DFT results

At the r2SCAN level, CuMg2O3 (C2/m) shows an E_hull of 60 meV/atom, a cohesive energy of 4.82 eV/atom and a mass density of 4.69 g/cm^3. At the r2SCAN level, Ba3CuPtO6 (C2/c) shows an E_hull of 0.0 meV/atom, a cohesive energy of 5.00 eV/atom, a mass density of 7.37 g/cm^3 and a formation energy E_f calculated with spin–orbit coupling (SOC) of -2.034 eV/atom.